First-principles data

* Ni2Ge3O8 (space group C2/m, #12): r2SCAN+rVV10 cell volume (Z = 2) 261.3 Å³
* LaYO2Te (space group I4mm, #107): PBEsol volume of the conventional unit cell (Z = 2) 200.9 Å³, volume per atom 20.09 Å³
* MgIn2ZrN4 (space group I-42m, #121): MACE-MPA-0 (machine-learned potential) volume of the unit cell 245.2 Å³, number of formula units Z 2
* hexagonal BaBr2: r2SCAN unit-cell volume 308.1 Å³, number of formula units Z 3, volume per atom 34.23 Å³
* Ni6TiSi2Ge2 (space group Amm2, #38): HSE06 unit cell volume 266.8 Å³, number of atoms in the cell 22
* Ca3O(CO4) (space group Cmcm): r2SCAN unit-cell volume (Z = 4) 410.0 Å³
* Cd2SeTe (space group P2): Stillinger-Weber (force field) cell volume V (12 atoms) 349.2 Å³
* gamma2′-AuCd: HSE12 conventional cell volume (Z = 2) 75.51 Å³
* SnO2 (space group P3221): SevenNet-0 (machine-learned potential) unit cell volume (Z = 3) 159.1 Å³, volume per atom 17.68 Å³
* Ca4As2BrI (space group R-3m, #166): r2SCAN+rVV10 volume of the unit cell (hexagonal axes) 702.0 Å³, number of formula units Z 3, volume per atom 29.25 Å³
* Mg8AgAl2 (space group Immm, #71): r2SCAN cell volume V 456.9 Å³, number of formula units Z 2
* InGaTe2 (space group R-3m, #166): r2SCAN+rVV10 cell volume V (hexagonal axes) 327.8 Å³, number of formula units Z 3
* Ni5Au (space group P4/mmm, #123): EAM (force field) unit cell volume (6 atoms) 71.88 Å³
* BaSi4O9 (space group Ama2, #40): r2SCAN unit cell volume 830.5 Å³, number of atoms in the cell 56
* Ga8P4As3Sb (space group P3m1, #156): PET-MAD-S 1.6+D3(BJ) (machine-learned potential) volume of the conventional unit cell 349.6 Å³, number of formula units Z 1
* CsCl-type CsI (space group Pm-3m, #221): r2SCAN cell volume (2 atoms) 98.20 Å³, volume per atom 49.10 Å³
* Ca5Sb3 (space group P63/mcm): PBE volume of the conventional unit cell 498.1 Å³, number of formula units Z 2
* LiMg2BiTe (space group I212121, #24): r2SCAN+rVV10 unit cell volume (20 atoms) 581.6 Å³
* TaReO6 (space group P1, #1): r2SCAN+rVV10 cell volume 222.4 Å³, number of formula units Z 2, volume per atom 13.90 Å³
* AcInN2 (space group Pnma, #62): r2SCAN unit cell volume (16 atoms) 266.1 Å³, volume per atom 16.63 Å³
* NaRuO3 (space group Pnma, #62): HSE06 cell volume V 211.2 Å³, number of atoms in the cell 20
* Sn2O3H2 (space group R-3): PET-MAD-S 1.6+D3(BJ) (machine-learned potential) cell volume V (hexagonal axes, 84 atoms) 1082 Å³
* WAg2Ni (space group P4/mmm, #123): PBEsol unit cell volume (4 atoms) 59.83 Å³
* Ti2SeS (space group Imm2, #44): PBEsol conventional cell volume (8 atoms) 123.5 Å³, volume per atom 15.44 Å³
* SrCa2TeSe2 (space group Cm, #8): PBEsol (remark: doubtful: it relaxed to a cell whose proportions differ from the given one's by over 8%) unit cell volume 688.9 Å³, number of atoms in the cell 24
* CaY3Te4 (space group Pm-3m, #221): PBEsol unit cell volume 228.2 Å³, number of atoms in the cell 8
* Pb3ZrSn2O9 (space group P-3m1, #164): r2SCAN+rVV10 cell volume V 205.6 Å³, number of formula units Z 1
* FePd2Pt2 (space group I4/mmm, #139): r2SCAN unit-cell volume (10 atoms) 146.1 Å³, volume per atom 14.61 Å³
* FeTi2S3Se (space group Cm, #8): vdW-DF-C09 volume of the conventional unit cell (Z = 2) 217.2 Å³, volume per atom 15.52 Å³
* KAlHf2O6 (space group P4/mmm, #123): SevenNet-0 (machine-learned potential) cell volume V (Z = 1) 133.9 Å³
* c-HfO2: PBEsol+U cell volume 126.5 Å³, number of atoms in the cell 12, volume per atom 10.54 Å³
* Cu2NiO4 (space group I41/a, #88): r2SCAN+U unit-cell volume (Z = 4) 269.4 Å³